formula; space group; system; theory; remark; result
trigonal Bi1 O6 Pt1 Ra1; P312; -; r²SCAN; -; "O 2p PDOS per atom integrated over occupied states 4.9; normalized first moment of the occupied O 2p projected density of states about the VBM -2.81 eV"
orthorhombic Ca2 In1 Zn5; Cmcm; -; r²SCAN; -; "ratio of absorption cross-section to particle volume for a small sphere suspended in water at wavelengths of 400 to 700 nm 22 μm²/μm³; ratio of absorption cross-section to particle volume for a small sphere suspended in water at wavelengths of 700 to 1350 nm 3.7 μm²/μm³"
triclinic Co1 O8 S2 Sn1; P-1; -; r2SCAN+U; -; "C24 10.5 GPa; C25 6.5 GPa; C26 -20.0 GPa; C34 1.8 GPa; C35 4.7 GPa; C36 -17.0 GPa"
orthorhombic Co4 La1 Y1; Pmmm; -; r²SCAN; -; net magnetic moment μ 0.00 μB per atom
Ag2CuF4; Cmmm; (201) surface, ending in F over Ag2CuF2, from the bulk band edges; r²SCAN; -; surface ionization potential 5.85 eV
tetragonal Mg3 Nb1 Pd4; P4/mmm; -; r²SCAN; -; "interband ε_2 at 3 eV 10; interband ε_2 at 5 eV 6.8"
SiO2(100) [P41212] covered by Li2ZrF6(10-10) [P-31m]; -; -; r2SCAN+rVV10; -; minimum atom–atom distance between film and substrate 1.67 Å
tetragonal C1 Se2; P42/mnm; at 3 GPa; GLLB-SC; -; calculated direct gap E_g,dir 2.306 eV
tetragonal Al4 Co2 Cu1 Ru1; I4/mmm; (001) biaxial strain, ε_∥ = +1.5%, ε_⊥ = 0; r²SCAN; doubtful; E(ε) − E(0) 6.979 meV atom⁻¹
Sc6Sb3As2Te; C2/m; -; r²SCAN; -; "shortest Sc–As bond length 2.75 Å; shortest Sc–Sb bond length 2.84 Å; shortest Sc–Te bond length 2.92 Å"
tetragonal Cl5 Mo1 O1 Rb2; I4mm; +1% (110) biaxial strain; GGA-PBEsol; -; V/N 26.8 A^3/atom
triclinic Cr2 Cu1 Na2 O8; P-1; -; r2SCAN+U+rVV10; -; net magnetic moment μ 0.00 μB per atom
trigonal Ca2 In2 S5; P-3m1; free carriers (electrons); HSE06 + spin-orbit coupling; -; "peak relaxation-time-normalized power factor at 300 K 2.2 ×10¹⁰ W/(m K² s); peak relaxation-time-normalized power factor at 600 K 5.6 ×10¹⁰ W/(m K² s); peak relaxation-time-normalized power factor at 900 K 8.9 ×10¹⁰ W/(m K² s)"
monoclinic C2H8CuMoN2O4; P21/c; -; r2SCAN+rVV10; -; "exfoliation energy normalised by in-plane area 15.8 meV Å⁻²; E_exf per atom 16 meV atom⁻¹; monolayer ionization energy 4.95 eV; monolayer electron affinity χ 3.22 eV"
trigonal Mo2 S1 Se3; P3m1; -; LDA; -; V/N 18.7 A^3/atom
orthorhombic Ag5 F2 S4 V1; Amm2; -; HSE; -; "calculated smallest direct gap 1.35 eV; calculated E_gap with SO coupling 1.09 eV"
rhombohedral Sb1 Sn2 Te1; R3m; (0001) surface plane; RPBE; -; "ΔE_CO* (RPBE) -0.02 eV; ΔE_COOH* (RPBE) 0.01 eV; RPBE adsorption energy difference (CO minus COOH) -0.03 eV"
tetragonal Cl4 Cs2 I2 Pd1; I4/mmm; -; r²SCAN; -; "thermal-expansion term (dE_g/dT)_TE at 300 K 0.33 meV/K; ΔE_g from zero-point lattice expansion 18 meV; thermal expansion (TE) correction to the static-lattice bandgap at 300 K 112 meV"
orthorhombic Ir3 Nb1 Ta2; Imma; -; r²SCAN; -; "electric field gradient (EFG) V_zz at niobium nuclei -1.87 ×10²¹ V/m²; abs(C_Q) for Nb 14.5 MHz; highest pure quadrupole resonance frequency of niobium 2.27 MHz"
CaMgLa2; P4mm; neutral O interstitial, 32-atom cell; r²SCAN; -; largest atomic shift in the host crystal 0.344 Å
monoclinic Ge1 Np1 O5 Tl1; C2/c; -; r2SCAN shifted to the HSE06 gap; -; "calculated absorption threshold measured from the band-gap energy 0.06 eV; absorption threshold for vertical transitions at α = 10 μm⁻¹ 4.23 eV; direct optical absorption coefficient α at λ = 589 nm 0.00 per μm; limiting efficiency of a 0.5-micrometre-thick solar cell based on the direct absorption spectrum 8.8 %"
tetragonal Mg5 Pt4 Y9; P4/mmm; -; r²SCAN; -; "unscreened Drude plasma energy 2.66 eV; minimum Drude plasma frequency over polarization directions 2.30 eV; lowest plasmon energy 11.88 eV; −ε′/ε″ (633 nm) 0.26; solar absorptivity of the opaque material 42 %; visible light transmittance of a 10 nm film 34 %"
rhombohedral La3 N1 Zn1; R-3c; (10-11) surface plane, terminated by a half layer of N over La; r2SCAN+rVV10; -; N surface-atom displacement along the outward normal, referenced to the slab center -0.71 Å
monoclinic Cu2 Hf1 Te3; P21/m; -; HSE; -; calculated band gap E_g 0.48 eV
Ba5V3O12F apatite; -; (10-10) surface plane, terminated by Ba over O, from the bulk band edges; HSE; -; surface ionization potential 6.80 eV
tetragonal Co3 Fe13; P4/mmm; -; HSE; -; net magnetic moment μ 2.66 μB per atom
rhombohedral Ag3 As2 Fr3; R-3m; -; r2SCAN+rVV10; -; "E_hull 0.0 meV atom⁻¹; volumetric mass density 7.05 g/cm³; formation energy E_f calculated with spin–orbit coupling (SOC) -0.397 eV per atom"
orthorhombic Ca1 Cu1 Ga1; Pnma; -; r²SCAN; -; "wavelength at the reflectance minimum 610 nm; minimum reflectance of the dip 56 %"
laurionite-type Ba(OH)I; -; fluorine incorporated on the oxygen sublattice, Δμ at the growth limit of lowest defect ΔH_f; r2SCAN+rVV10 with HSE06 band edges; -; "formation energy E_f of the defect with charge 0 for a Fermi level at the top of the valence band 3.21 eV; formation energy E_f of the defect with charge -1 for a Fermi level at the top of the valence band 5.89 eV"
hexagonal Al1 As1 H1 Na1; P63mc; -; HSE; -; "calculated smallest direct gap 3.39 eV; calculated E_gap with SO coupling 2.70 eV"
tetragonal In1 Ir1 Pt1 Sc1; I-4m2; -; r²SCAN; -; "interband ε_2 at 0.5 eV 20; interband ε_2 at 0.75 eV 18; interband ε_2 at 1 eV 17; interband ε_2 at 1.25 eV 18; interband ε_2 at 1.5 eV 22; interband ε_2 at 2 eV 20"
Rb2CoF6; Fm-3m; -; r²SCAN; -; enthalpy of formation -2.50 eV per atom